Q: What does DFT-LDA give for CV2 (space group P-3m1, trigonal)?
A: The volume of the conventional unit cell is 31.16 Å³ and the number of formula units Z is 1.

Task: estimate the r2SCAN meta-GGA result for ZrPtAl (space group P-62c, hexagonal).
Answer: volume of the conventional unit cell (18 atoms) 319.1 Å³